Simulation summary

Formula  Space group  Theory  Unit cell volume (Z = 2) [Å³]
AgCuN2  C2/m  DFT (PBEsol)  88.87